We ran r2SCAN with spin–orbit coupling on n-type carriers in Ba2P7Br (space group P21/m, #11) and found that its thermoelectric power at 600 K and a carrier density of 1e+18 cm⁻³ is -632 μV K⁻¹, its thermoelectric power at 600 K and a carrier density of 1e+19 cm⁻³ is -434 μV K⁻¹, its thermoelectric power at 600 K and a carrier density of 1e+20 cm⁻³ is -245 μV K⁻¹ and its thermoelectric power at 600 K and a carrier density of 1e+21 cm⁻³ is -95 μV K⁻¹.
We ran r2SCAN with spin–orbit coupling on valence-band holes in alpha-CaH2 and found that its thermoelectric power at 600 K and a carrier density of 1e+18 cm⁻³ is 737 μV K⁻¹, its thermoelectric power at 600 K and a carrier density of 1e+19 cm⁻³ is 539 μV K⁻¹, its thermoelectric power at 600 K and a carrier density of 1e+20 cm⁻³ is 342 μV K⁻¹ and its thermoelectric power at 600 K and a carrier density of 1e+21 cm⁻³ is 155 μV K⁻¹.